Task: estimate the r²SCAN result for BaLa4Si3O13 (P-3).
Answer: bulk modulus 121 GPa

Q: What does r²SCAN give for tetragonal Y3Co2B2N3 (I4/mmm)?
A: The bulk modulus is 199 GPa.

Task: estimate the r2SCAN+rVV10 result for Y5Se6 (C2/m).
Answer: bulk modulus 68 GPa

Q: What does r²SCAN give for trigonal ZnPtSbO6 (P-31c)?
A: The bulk modulus is 150 GPa.